When the (60-1) surface of GaSn3Sb in C2/m is calculated with r2SCAN+rVV10, the surface energy is 0.77 J/m2. We ran HISS on the (010) surface of Sc2IrCoGa4 in Amm2 (8.1 Å film) (remark: doubtful: it includes the strain energy of another functional's geometry) and found that its surface energy is 1.81 J/m2. When the (010) surface plane of Al$_2$PtSr in Cmcm (Sr termination above 2 Al) is calculated with r2SCAN, the surface energy is 0.84 J/m2. When the (11-20) surface plane of Ge$_2$V in P6$_2$22 is calculated with r2SCAN, the surface energy is 1.29 J/m2. We ran r2SCAN+rVV10 on the (0001) surface plane of NiSe in P6$_3$/m (t$_{film}$ = 3.7 Å) and found that its surface energy is 0.51 J/m2. We ran PBEsol on the (0001) surface of K2La5In2Te6 in P-3m1 and found that its surface energy is 0.36 J/m2. When the (201) surface of WPt3 in Cm is calculated with r2SCAN, the surface energy is 2.46 J/m2. We ran r2SCAN+rVV10 on the (11-20) surface plane of ordered Mg$_{0.5}$Cd$_{0.5}$Te in P3m1 (MgCdTe$_2$ termination above MgCdTe$_2$) and found that its surface energy is 0.39 J/m2. We ran r2SCAN on the (101) surface of Nb10ZnAl4 in P42/mnm and found that its surface energy is 2.34 J/m2. When the (11-20) surface plane of Sc$_2$Zn$_2$Zr$_3$ in R3m (t$_{film}$ = 4.8 Å) is calculated with r2SCAN+SOC (remark: doubtful: it includes the strain energy of another functional's geometry), the surface energy is 1.48 J/m2. When the (013) surface of MgFeIr in Imma is calculated with r2SCAN, the surface energy is 1.87 J/m2. We ran PET-OMAD-S (machine-learned potential) on the (110) surface plane of AuCu$_2$Rh in P4/mmm (t$_{film}$ = 5.8 Å) and found that its surface energy is 1.79 J/m2.